DFT results

| compound | method | remark | result |
|---|---|---|---|
| monolayer SnS2 on NiSi2(111) | r2SCAN+rVV10 | - | Wad (unrelaxed) 0.545 J/m^2; height of the monolayer above the substrate surface 2.489 Å; WF of the contact 4.734 eV |
| Tl(10-10)/monolayer ZrS2 junction | r2SCAN+rVV10 | - | Wad (unrelaxed) 0.572 J/m^2; height of the monolayer above the substrate surface 2.71 Å; WF of the contact 3.689 eV; E_vac(with sheet) − E_vac(without sheet) 1.557 eV |
| Ir(111)/monolayer HfSe2 junction | r2SCAN+rVV10 | the sheet didn't stay whole | Wad (unrelaxed) 1.85 J/m^2; height of the monolayer above the substrate surface 2.43 Å; WF of the contact 5.59 eV; E_vac(with sheet) − E_vac(without sheet) -0.694 eV |
| Au(110)/monolayer WSi2N4 junction | r2SCAN+rVV10 | - | Wad (unrelaxed) 0.473 J/m^2; height of the monolayer above the substrate surface 2.915 Å; WF of the contact 5.033 eV; E_vac(with sheet) − E_vac(without sheet) -0.866 eV |
| Rh(110)/monolayer Sb2Te3 junction | r2SCAN+rVV10 | the sheet didn't stay whole | Wad (unrelaxed) 3.758 J/m^2; height of the monolayer above the substrate surface 1.501 Å; WF of the contact 4.558 eV; E_vac(with sheet) − E_vac(without sheet) -0.106 eV |
| monolayer SnSe2 on Ta(110) | r2SCAN+rVV10 | the sheet didn't stay whole | Wad (unrelaxed) 6.39 J/m^2; height of the monolayer above the substrate surface 1.88 Å; WF of the contact 4.90 eV; E_vac(with sheet) − E_vac(without sheet) 0.741 eV |
| Ca2N/monolayer GaTe junction | r2SCAN+rVV10 | the sheet didn't stay whole | Wad (unrelaxed) 1.97 J/m^2; height of the monolayer above the substrate surface 2.77 Å; WF of the contact 3.57 eV; E_vac(with sheet) − E_vac(without sheet) 0.579 eV |
| 1T-TaS2/monolayer WSSe (S side down) junction | r2SCAN+rVV10 | - | Wad (unrelaxed) 0.309 J/m^2; height of the monolayer above the substrate surface 3.244 Å; WF of the contact 5.187 eV |